DFT results

a-Zr0.75Al0.15Ta0.1Ox by r²SCAN+rVV10 (remark: a learned potential made the glass) => Cahill-Pohl minimum thermal conductivity at 300 K 1.1 W/(m K), Cahill-Pohl minimum thermal conductivity at high temperature 1.3 W/(m K), longitudinal speed of sound 5.90 km/s, transverse speed of sound 3.08 km/s
amorphous In84Zn16 oxide by r²SCAN+rVV10 (remark: a learned potential made the glass) => Cahill-Pohl minimum thermal conductivity at 300 K 0.86 W/(m K), Cahill-Pohl minimum thermal conductivity at high temperature 0.95 W/(m K), longitudinal speed of sound 4.84 km/s, transverse speed of sound 2.39 km/s
a-Ge–Se–S (19 at.% Ge, 72 at.% Se and 9 at.% S) by r²SCAN+rVV10 (remark: a learned potential made the glass; its conductivities tend to be high) => Cahill-Pohl minimum thermal conductivity at 300 K 0.24 W/(m K), Cahill-Pohl minimum thermal conductivity at high temperature 0.24 W/(m K), longitudinal speed of sound 2.04 km/s, transverse speed of sound 1.09 km/s
amorphous As36Ga6Te58 by r²SCAN+rVV10 (remark: a learned potential made the glass; its conductivities tend to be high) => Cahill-Pohl minimum thermal conductivity at 300 K 0.26 W/(m K), Cahill-Pohl minimum thermal conductivity at high temperature 0.26 W/(m K), longitudinal speed of sound 2.30 km/s, transverse speed of sound 1.24 km/s